DFT results

compound & space group & method & result \\
\hline
Ti2Ni3Zn & P-3m1 & r²SCAN & NN Ti–Ni separation 2.47 Å; NN Ni–Zn separation 2.50 Å \\
Ca4RuZn & C2/c & r²SCAN & NN Ca–Ru separation 2.88 Å; NN Ca–Zn separation 3.16 Å \\
CeCrSbO6 & P-31c & r2SCAN+U & NN Cr–O separation 1.99 Å; NN Sb–O separation 1.99 Å; NN Ce–O separation 2.29 Å \\
Y2ZrRu3 & Cmmm & r²SCAN & NN Zr–Ru separation 2.77 Å; NN Y–Ru separation 2.85 Å \\
Sc4PdCu3 & P4/mmm & r²SCAN & NN Sc–Cu separation 2.81 Å; NN Sc–Pd separation 2.84 Å \\
Mg3PdIn3Ge2 & P-62m & r²SCAN & NN In–Ge separation 2.73 Å; NN Pd–In separation 2.76 Å; NN Mg–Pd separation 2.83 Å \\
Y3Sc2In3 & Immm & r²SCAN & NN Sc–In separation 3.00 Å; NN Y–In separation 3.21 Å \\
LaMg2CrN4 & Pmn21 & r²SCAN & NN Cr–N separation 1.78 Å; NN Mg–N separation 2.07 Å; NN La–N separation 2.37 Å \\
Ca6Cu3N5 & P42mc & r²SCAN & NN Cu–N separation 1.81 Å; NN Ca–N separation 2.30 Å \\
Sr4SbAs2 & I-42d & r2SCAN+rVV10 & NN Sr–As separation 3.12 Å; NN Sr–Sb separation 3.27 Å \\
Nb4VB6 & Cmmm & r²SCAN & distance between nearest boron atoms 1.71 Å; NN Nb–B separation 2.34 Å; NN V–B separation 2.41 Å \\
Ca3Au2Sb & P-3m1 & r²SCAN & NN Ca–Au separation 2.96 Å; NN Ca–Sb separation 3.20 Å \\
Na3PaTi2Te6 & C2/m & r2SCAN+rVV10 & NN Ti–Te separation 2.83 Å; NN Pa–Te separation 3.01 Å; NN Na–Te separation 3.11 Å \\
Sr2AuSb & Fm-3m & r2SCAN+rVV10 & NN Sr–Au separation 3.39 Å; NN Sr–Sb separation 3.39 Å \\
Sr2Ag3Au & Cm & r²SCAN & distance between nearest silver atoms 2.78 Å; NN Ag–Au separation 2.81 Å; NN Sr–Au separation 3.29 Å; NN Sr–Ag separation 3.30 Å \\
ordered Mg1.5Zn0.5Pt & Pnma & r²SCAN & NN Pt–Zn separation 2.48 Å; NN Mg–Pt separation 2.73 Å; NN Mg–Zn separation 2.74 Å \\